DFT results

| Crystal | Symmetry | System | Functional | Remark | Result |
|---|---|---|---|---|---|
| ordered In$_{0.2}$Al$_{0.8}$P | R3m | pressurized to 1.5 GPa | DFT-r2SCAN | - | V/N 21.2 Å³/atom |
| VFeSb(110) on BaSnO$_3$(110) | - | - | r2SCAN+rVV10 | - | W$_{sep}$ 2.75 J/m2; minimum atom–atom distance between film and substrate 1.74 Å; interfacial dipole -0.141 eV |
| Cu$_2$MnZn | P4/mmm | -1.5% equibiaxial strain in (001) | DFT-HSE06 | - | calculated bandgap energy 0.00 eV |
| Al$_3$Cr | Pm$\bar{3}$m | - | DFT-r2SCAN | - | color coordinate L* 82; CIE a* -5; b* coordinate in CIELAB colour space 1; C* value in CIELAB color space 5 |
| GeLiSbTe$_3$ | Imm2 | - | r2SCAN+rVV10 | - | V/N 27.4 Å³/atom |
| amorphous (La$_2$O$_3$)$_{0.398}$(Al$_2$O$_3$)$_{0.228}$(ZrO$_2$)$_{0.374}$ | - | - | r2SCAN with HSE06's shift | a learned potential made the glass | calculated Tauc gap 5.374 eV; refractive index at 633 nm 2.006 |
| AgAu$_6$Pd | P4/mmm | - | DFT-r2SCAN | - | C$_{11}$ 197 GPa; C$_{12}$ 119 GPa; C$_{13}$ 139 GPa; C$_{33}$ 171 GPa; C$_{44}$ 35.7 GPa; C$_{66}$ 14.7 GPa |
| CrNi6Au | P4/mmm | - | DFT-r2SCAN | - | Fermi-level DOS including spin-orbit effects 0.93 per eV per atom |
| YP(100)/Ba$_2$PbO$_4$(001) | - | - | r2SCAN+rVV10 with HSE06 band edges | this method failed a lab check: a barrier's change between two metals on one substrate | n-type Schottky barrier 0.44 eV; p-type Schottky barrier 1.96 eV |
| Ta6W5Mn | Immm | - | DFT-r2SCAN | - | C$_{44}$ 79.2 GPa; C$_{55}$ 96.6 GPa; C$_{66}$ 88.6 GPa |
| AsBiCNa$_2$O$_7$ | P2$_1$/m | - | DFT-r2SCAN | - | Bi 6s orbital occupancy per atom 1.8; centroid of the occupied Bi 6s PDOS (E$_{VBM}$ = 0) -8.17 eV; Bi 6p orbital occupancy per atom 1.3; centroid of the occupied Bi 6p PDOS (E$_{VBM}$ = 0) -3.74 eV; C 2p orbital occupancy per atom 1.4; centroid of the occupied C 2p PDOS (E$_{VBM}$ = 0) -5.79 eV |
| F-43m ErAuSn(100) on P41212 TeO2(101) | - | - | r2SCAN+rVV10 | - | W$_{sep}$ 1.77 J/m2; minimum atom–atom distance between film and substrate 2.03 Å; interfacial dipole -1.04 eV |
| Ca$_2$LiO$_6$Pu | P2$_1$/c | - | r2SCAN+U | - | E_above_hull 9 meV per atom; ρ$_{calc}$ 5.65 g/cm³ |
| V5Al3 | C2/m | Mo substituting for V (next to 4 Al and 8 V), 1 in 20 | DFT-HSE06 | - | N(E) within ~0.4 eV of E$_F$ 0.495 states/eV per atom |
| BiCu$_2$O$_4$Y | P$\bar{6}$m2 | superlattice with 2/2 periodicity | DFT-HSE06 | - | ρ$_{calc}$ 6.257 g/cm³; mean nearest-neighbor separation 1.952 Å; cell length a 3.598 Å; cell parameter along the c axis 23.16 Å; average distance from Y to its 6 nearest neighbors 2.303 Å; average distance from Bi to its 6 nearest neighbors 2.373 Å |
| B$_2$BaBe$_2$F$_2$O$_6$Zn | P$\bar{3}$ | - | DFT-r2SCAN | - | constant-volume specific heat (Cv, 298 K) 0.585 J g⁻¹ K⁻¹ |